| Compound | Space group | Functional | Remark | Net moment per formula unit [μB] |
|---|---|---|---|---|
| Sn$_{3}$CoNi$_{3}$ | No. 8 | r2SCAN | another spin order may be lower | 1.8 |
| BaLu2PdO5 | Pnma | r2SCAN | - | 0.00 |
| V2Be3Si | R-3m | r2SCAN | - | 0.00 |
| LuLi$_{3}$O$_{3}$ | No. 148 | r2SCAN | - | 0.00 |
| MnCa$_{2}$Te$_{3}$ | No. 164 | r2SCAN | - | 0.00 |
| SnHfGeO$_{6}$ | No. 102 | r2SCAN | - | 0.00 |
| AuO$_{2}$F$_{6}$ | No. 2 | HSE06+D3(BJ) | - | 1.00 |
| Ga$_{12}$Mn | No. 204 | r2SCAN | another spin order may be lower | 2.88 |